{"formula": "thallium copper neptunium telluride (TlCuNpTe3)", "sg": "Cmcm", "xc": "DFT-HSE06", "calculated band gap [eV]": 1.07}
{"formula": "magnesium zinc telluride (Mg3ZnTe4)", "sg": "Cm", "xc": "RS-DDH", "calculated band gap [eV]": 2.85}
{"formula": "SrIn5Pd2 intermetallic", "sg": "Immm", "xc": "DFT-HSE06", "calculated band gap [eV]": 0.00}
{"formula": "hafnium niobium platinum silicide (HfNb3Pt4Si4)", "sg": "Pm", "xc": "DFT-r2SCAN", "calculated band gap [eV]": 0.00}
{"formula": "Sc5C", "sg": "R-3m", "xc": "DFT-HSE06", "calculated band gap [eV]": 0.00}
{"formula": "Zr3SSe5", "sg": "P3m1", "case": "at a pressure of 4 GPa", "xc": "r²SCAN+D3(BJ)", "calculated band gap [eV]": 0.23}
{"formula": "rubidium lithium silver telluride (RbLiAg2Te2)", "sg": "P-3m1", "xc": "DFT-HSE06", "calculated band gap [eV]": 1.42}
{"formula": "HgZn8", "sg": "I4/mmm", "xc": "DFT-HSE06", "calculated band gap [eV]": 0.00}
{"formula": "magnesium zinc oxide (Mg6ZnO7)", "sg": "Immm", "xc": "vdW-DF-C09", "calculated band gap [eV]": 3.57}
{"formula": "PdNiIn2Bi intermetallic", "sg": "P3m1", "case": "(11-20) face, 4.5 Å thick layer", "xc": "DFT-HSE06", "calculated band gap [eV]": 0.00}
{"formula": "NaMgCoH6", "sg": "F-43m", "xc": "DFT-HSE06", "calculated band gap [eV]": 4.45}
{"formula": "Rb2SnClBr5", "sg": "I4mm", "xc": "DD-RSH-CAM", "calculated band gap [eV]": 4.16}